Computed values

r2SCAN predicts that LiIrAs2 (space group Pnnm) has a mass density of 9.48 g/cm3 and a cohesive energy (E_coh) of 4.14 eV per atom.
r2SCAN predicts that ReAl₃ (space group Immm, No. 71) has a mass density of 7.64 g/cm3, a decomposition energy (negative if stable) of 162 meV atom⁻¹, a cohesive energy (E_coh) of 4.79 eV per atom and a total density of states (TDOS) at EF of 0.39 per eV per atom.
PBE predicts that K₂PbBe₂F₈ (space group R-3m, No. 166) has a mass density of 4.10 g/cm3, a decomposition energy (negative if stable) of 3 meV atom⁻¹ and a cohesive energy (E_coh) of 4.61 eV per atom. Measurements on K2PbBe2F8 (R-3m) find a density of 4.29 g/cm³ (palmierite type, X-ray diffraction).
r2SCAN+rVV10 predicts that Ag₂CoBr₄ (space group I-42m, No. 121) has a mass density of 4.87 g/cm3, a decomposition energy (negative if stable) of 56 meV atom⁻¹ and a cohesive energy (E_coh) of 2.93 eV per atom.
r2SCAN gives D88 Mo₅Si₃ a mass density of 8.13 g/cm3, a decomposition energy (negative if stable) of 101 meV atom⁻¹, a cohesive energy (E_coh) of 5.57 eV per atom and a total density of states (TDOS) at EF of 0.84 per eV per atom. Experimentally, Mo5Si3 (P63/mcm) has a density of 8.17 g/cm³ (hexagonal, stabilized by carbon).
r2SCAN gives Ca₂ZrS₄ (space group Cmmm, No. 65) a mass density of 2.84 g/cm3 and a decomposition energy (negative if stable) of -4 meV atom⁻¹.
r2SCAN predicts that Li2Pd2O5 (space group P21/m) has a mass density of 5.24 g/cm3 and a cohesive energy (E_coh) of 3.79 eV per atom.
PBEsol gives LiRh₂Al (space group Fm-3m, No. 225) a mass density of 7.95 g/cm3 and a total density of states (TDOS) at EF of 0.66 per eV per atom.
PBE predicts that Tb₃Ni₁₃B₂ (space group P6/mmm, No. 191) has a mass density of 9.01 g/cm3, a decomposition energy (negative if stable) of 3 meV atom⁻¹ and a total density of states (TDOS) at EF of 0.72 per eV per atom.
r2SCAN+rVV10 gives KTi2VO6 (space group P-1) a mass density of 3.61 g/cm3, a decomposition energy (negative if stable) of 10 meV atom⁻¹ and a cohesive energy (E_coh) of 6.32 eV per atom.
r2SCAN+rVV10 predicts that RbAuI₂ (space group I-42m, No. 121) has a mass density of 5.60 g/cm3 and a cohesive energy (E_coh) of 2.75 eV per atom.
r2SCAN predicts that columbite TiO₂ has a mass density of 4.33 g/cm3, a decomposition energy (negative if stable) of 8 meV atom⁻¹ and a cohesive energy (E_coh) of 6.77 eV per atom. Experiment gives it a density of 4.39 g/cm³ (srilankite). Experiment gives TiO2 (phase not stated) a cohesive energy of 436 kcal/mol (298 K).